Cs3Nb2Br9 (space group P6_3/mmc) by r²SCAN+rVV10 => heat capacity at constant volume (50 K) 190 J/(mol K), heat capacity at constant volume (100 K) 280 J/(mol K), heat capacity at constant volume (200 K) 328 J/(mol K), heat capacity at constant volume (298 K) 339 J/(mol K), heat capacity at constant volume (600 K) 347 J/(mol K), heat capacity at constant volume (1000 K) 349 J/(mol K)
HfZr3As2P2 (space group P3m1) by DFT-r2SCAN => energy above the hull (EAH) 0.0 meV atom⁻¹, cohesive energy 5.96 eV atom⁻¹, electronic DOS g(EF) 0.26 per eV per atom, unrenormalised electronic heat capacity coefficient 4.96 mJ/(mol K²), volumetric mass density 7.15 g cm⁻³, formation energy E_f calculated with spin–orbit coupling (SOC) -1.464 eV atom⁻¹
NiBiNO (space group P4/nmm), external pressure of 3 GPa by PBEsol+DMFT => γel 2.092 mJ/(mol K²)
Sc2WO5 (space group P21/c) by PET-MAD, harmonic, at constant volume, on a structure that the potential relaxed and DFT didn't => lattice specific heat Cv at 298 K (harmonic phonons, ML potential) 151.2 J/(mol K)
Ca2Pt3AgGa4 (space group P-4m2) by DFT-r2SCAN => energy above the hull (EAH) 25 meV atom⁻¹, cohesive energy 4.34 eV atom⁻¹, electronic DOS g(EF) 0.50 per eV per atom, unrenormalised electronic heat capacity coefficient 11.8 mJ/(mol K²), volumetric mass density 9.13 g cm⁻³, formation energy E_f calculated with spin–orbit coupling (SOC) -0.783 eV atom⁻¹
Sc3Rh3Ge2Si (space group P-62m) by DFT-r2SCAN => energy above the hull (EAH) 0.0 meV atom⁻¹, cohesive energy 5.66 eV atom⁻¹, electronic DOS g(EF) 0.33 per eV per atom, unrenormalised electronic heat capacity coefficient 7.02 mJ/(mol K²), volumetric mass density 7.08 g cm⁻³
ordered Hf0.5Zr0.5C (space group P4/mmm) by DFT-PBEsol => direction-averaged CLTE at 300 K 5.410 ×10⁻⁶ K⁻¹, Grüneisen constant γ at 300 K 1.595, Cp(300 K) 37.86 J/(mol K), S_298.15 35.74 J/(mol K)
Ca3Zn2Sb4 (space group C2/m) by r²SCAN+rVV10 => energy above the hull (EAH) 22 meV atom⁻¹, cohesive energy 3.15 eV atom⁻¹, electronic DOS g(EF) 0.16 per eV per atom, unrenormalised electronic heat capacity coefficient 3.33 mJ/(mol K²), volumetric mass density 5.13 g cm⁻³, formation energy E_f calculated with spin–orbit coupling (SOC) -0.797 eV atom⁻¹
Hf5Zr5Ga6 (space group Amm2) by DFT-r2SCAN => energy above the hull (EAH) 0.0 meV atom⁻¹, cohesive energy 5.39 eV atom⁻¹, electronic DOS g(EF) 0.71 per eV per atom, unrenormalised electronic heat capacity coefficient 26.6 mJ/(mol K²), volumetric mass density 9.18 g cm⁻³, formation energy E_f calculated with spin–orbit coupling (SOC) -0.557 eV atom⁻¹
La3PtSi3 (space group C2/m) by DFT-r2SCAN => energy above the hull (EAH) 21 meV atom⁻¹, cohesive energy 5.48 eV atom⁻¹, electronic DOS g(EF) 0.40 per eV per atom, unrenormalised electronic heat capacity coefficient 6.58 mJ/(mol K²), volumetric mass density 6.78 g cm⁻³, formation energy E_f calculated with spin–orbit coupling (SOC) -0.982 eV atom⁻¹
AuCu3-type ScIn3 (space group Pm-3m) by DFT-r2SCAN => heat capacity at constant volume (50 K) 47.6 J/(mol K), heat capacity at constant volume (100 K) 79.6 J/(mol K), heat capacity at constant volume (200 K) 94.0 J/(mol K), heat capacity at constant volume (298 K) 97.2 J/(mol K), heat capacity at constant volume (600 K) 99.2 J/(mol K), heat capacity at constant volume (1000 K) 99.6 J/(mol K)
V5Fe (space group Cmmm) by PBEsol+DMFT => γel 17.694 mJ/(mol K²)
Si0.6Al0.4O1.08N0.48 glass by r²SCAN+rVV10 (remark: a learned potential made the glass) => vibrational entropy at 300 K 1.49 k_B per atom, vibrational zero-point energy 102 meV atom⁻¹
BaGa2As2O7 (space group R32) by DFT-r2SCAN => entropy of lattice vibrations at 50 K 43 J/(mol K), entropy of lattice vibrations at 100 K 108 J/(mol K), entropy of lattice vibrations at 200 K 216 J/(mol K), entropy of lattice vibrations at 298 K 300 J/(mol K), entropy of lattice vibrations at 600 K 479 J/(mol K), entropy of lattice vibrations at 1000 K 624 J/(mol K)
Ba2Ca4Bi3F2 (space group I4/mmm) by r²SCAN+rVV10 => energy above the hull (EAH) 54 meV atom⁻¹, cohesive energy 3.98 eV atom⁻¹, electronic DOS g(EF) 0.33 per eV per atom, unrenormalised electronic heat capacity coefficient 8.6 mJ/(mol K²), volumetric mass density 5.64 g cm⁻³, formation energy E_f calculated with spin–orbit coupling (SOC) -1.898 eV atom⁻¹
Co4SnSe8 (space group F-43m) by DFT-r2SCAN => heat capacity at constant volume (50 K) 77 J/(mol K), heat capacity at constant volume (100 K) 188 J/(mol K), heat capacity at constant volume (200 K) 277 J/(mol K), heat capacity at constant volume (298 K) 302 J/(mol K), heat capacity at constant volume (600 K) 318 J/(mol K), heat capacity at constant volume (1000 K) 322 J/(mol K)
Cs3As2Cl9 (space group P-3m1) by r²SCAN+rVV10 => entropy of lattice vibrations at 50 K 111 J/(mol K), entropy of lattice vibrations at 100 K 260 J/(mol K), entropy of lattice vibrations at 200 K 465 J/(mol K), entropy of lattice vibrations at 298 K 596 J/(mol K), entropy of lattice vibrations at 600 K 836 J/(mol K), entropy of lattice vibrations at 1000 K 1012 J/(mol K)
Ga2SbBi (space group P-4m2) by PET-OMAD-S (machine-learned potential) => S_298.15 172.44 J/(mol K)
Ta4Rh5Ga (space group Pmmm) by DFT-r2SCAN => energy above the hull (EAH) 70 meV atom⁻¹, cohesive energy 6.72 eV atom⁻¹, electronic DOS g(EF) 0.68 per eV per atom, unrenormalised electronic heat capacity coefficient 16.1 mJ/(mol K²), volumetric mass density 14.19 g cm⁻³, formation energy E_f calculated with spin–orbit coupling (SOC) -0.534 eV atom⁻¹
AgSn3Te4 (space group I4/mmm) by r²SCAN+rVV10 => energy above the hull (EAH) 27 meV atom⁻¹, cohesive energy 3.17 eV atom⁻¹, electronic DOS g(EF) 0.40 per eV per atom, unrenormalised electronic heat capacity coefficient 7.52 mJ/(mol K²), volumetric mass density 6.87 g cm⁻³, formation energy E_f calculated with spin–orbit coupling (SOC) -0.209 eV atom⁻¹
PdIn in which copper replaces 4 of 10 palladium atoms by DFT-r2SCAN (remark: it fails the test of stability) => excess volume relative to the pure elements -13.8 %, ΔfH -0.315 eV/atom, formation energy relative to competing phases 0.11 eV/atom
ordered AuIn0.8Ga0.2 (space group P1) by DFT-r2SCAN => energy above the hull (EAH) 55 meV atom⁻¹, cohesive energy 3.17 eV atom⁻¹, electronic DOS g(EF) 0.33 per eV per atom, unrenormalised electronic heat capacity coefficient 1.54 mJ/(mol K²), volumetric mass density 12.07 g cm⁻³, formation energy E_f calculated with spin–orbit coupling (SOC) -0.215 eV atom⁻¹
LaCo2Ga (space group Pmma) by DFT-r2SCAN => energy above the hull (EAH) 55 meV atom⁻¹, cohesive energy 4.35 eV atom⁻¹, electronic DOS g(EF) 0.82 per eV per atom, unrenormalised electronic heat capacity coefficient 7.76 mJ/(mol K²), volumetric mass density 7.40 g cm⁻³
ZnO-ZrO2-In2O3 glass (molar ratio 48.8:34.9:16.3) by r²SCAN+rVV10 (remark: a learned potential made the glass) => vibrational entropy at 300 K 2.62 k_B per atom, vibrational zero-point energy 61.3 meV atom⁻¹